Simulation summary

crystal; symmetry; functional; net magnetic moment μ [μB per atom]
Ca10Bi3Sb3; P-62m; r2SCAN+rVV10; 0.1